Simulation summary

## tetragonal lithium zinc indium fluoride LiZnInF6 [P42nm, tetragonal]
r2SCAN meta-GGA results
minimum zinc–fluorine bond distance d_min: 2.02 Å
minimum lithium–fluorine bond distance d_min: 2.03 Å
minimum indium–fluorine bond distance d_min: 2.08 Å

## triclinic TiMn7Ca7SrO23 [P1, triclinic]
r2SCAN+U results
minimum titanium–oxygen bond distance d_min: 1.74 Å
minimum manganese–oxygen bond distance d_min: 1.90 Å
minimum calcium–oxygen bond distance d_min: 2.30 Å
minimum strontium–oxygen bond distance d_min: 2.42 Å

## NiAuGe2 [P-3m1]
r2SCAN meta-GGA results
minimum nickel–germanium bond distance d_min: 2.41 Å
minimum nickel–gold bond distance d_min: 2.61 Å

## tetragonal barium strontium tin bromide BaSrSnBr6 [P42nm, tetragonal]
r2SCAN+rVV10 results
minimum tin–bromine bond distance d_min: 2.97 Å
minimum strontium–bromine bond distance d_min: 3.03 Å
minimum barium–bromine bond distance d_min: 3.16 Å